Computed values

monoclinic CaCuF5 in C2/c; r²SCAN; elastic stiffness C44 38.3 GPa; elastic stiffness C55 57.1 GPa; elastic stiffness C66 18.7 GPa; elastic stiffness C15 51.2 GPa; elastic stiffness C25 -19.7 GPa; elastic stiffness C35 -25.2 GPa
MnNbSe4 in P2/m; r2SCAN+rVV10; elastic stiffness C11 88.0 GPa; elastic stiffness C12 24.9 GPa; elastic stiffness C13 19.4 GPa; elastic stiffness C22 102 GPa; elastic stiffness C23 17.0 GPa; elastic stiffness C33 36.7 GPa
trigonal Ba3GaSn2O9 in P-3m1; r²SCAN; elastic stiffness C11 259 GPa; elastic stiffness C12 97.9 GPa; elastic stiffness C13 95.8 GPa; elastic stiffness C33 266 GPa; elastic stiffness C44 76.5 GPa; elastic stiffness C14 4.8 GPa
tetragonal SrPdIn2Sn in I4mm; r²SCAN; elastic stiffness C11 93.0 GPa; elastic stiffness C12 26.5 GPa; elastic stiffness C13 54.0 GPa; elastic stiffness C33 99.0 GPa; elastic stiffness C44 22.4 GPa; elastic stiffness C66 26.8 GPa
tetragonal ZrFeP in P4/nmm; r²SCAN; elastic stiffness C11 272 GPa; elastic stiffness C12 161 GPa; elastic stiffness C13 94.0 GPa; elastic stiffness C33 266 GPa; elastic stiffness C44 98.6 GPa; elastic stiffness C66 165 GPa
trigonal HfNb3Al2C2 in P3m1; r²SCAN; elastic stiffness C11 327 GPa; elastic stiffness C12 91.1 GPa; elastic stiffness C13 110 GPa; elastic stiffness C33 300 GPa; elastic stiffness C44 138 GPa; elastic stiffness C14 1.2 GPa
monoclinic TlLaP2S6 in P2_1/c; r2SCAN+rVV10; elastic stiffness C46 -7.6 GPa
rhombohedral Y4Ru2Pt in R-3m; r²SCAN; elastic stiffness C11 137 GPa; elastic stiffness C12 73.4 GPa; elastic stiffness C13 78.2 GPa; elastic stiffness C33 120 GPa; elastic stiffness C44 50.6 GPa; elastic stiffness C14 18.0 GPa
YbGa in Pm-3m; r²SCAN; elastic stiffness C11 74.4 GPa; elastic stiffness C12 44.8 GPa; elastic stiffness C44 53.8 GPa
oP10-CrB4; r²SCAN; elastic stiffness C11 591 GPa; elastic stiffness C12 73.1 GPa; elastic stiffness C13 108 GPa; elastic stiffness C22 933 GPa; elastic stiffness C23 96.4 GPa; elastic stiffness C33 520 GPa
triclinic C15H13BrN2 in P-1; r2SCAN+rVV10; elastic stiffness C45 1.9 GPa; elastic stiffness C46 0.6 GPa; elastic stiffness C56 1.1 GPa
C10H14B2Cl4MnN2O4 in P-1; r2SCAN+rVV10; elastic stiffness C44 24.5 GPa; elastic stiffness C55 8.4 GPa; elastic stiffness C66 8.8 GPa; elastic stiffness C14 -2.7 GPa; elastic stiffness C15 -0.7 GPa; elastic stiffness C16 2.7 GPa